Formula  Space group  Theory  Remark  Magnetic moment per formula unit [μB]
Ag4CuDyMg4  P4mm  r2SCAN  4f moments left out  0.00
PdCr2C2  Immm  PBE  -  0.00
L10 MnNi  P4/mmm  r2SCAN  other calculations of this phase find no net moment  4.79
Al10Ba7  R-3m  PBE  -  0.00
Ag4Cu3F12Fe  P-1  r2SCAN  another spin order may be lower  3.86
InO2Tl  R-3m  r²SCANh  -  0.00
HfO6Ti2  C2/m  r²SCAN+U  -  0.00
Fe2Ni3Pt3  Cm  r2SCAN  another spin order may be lower  9.00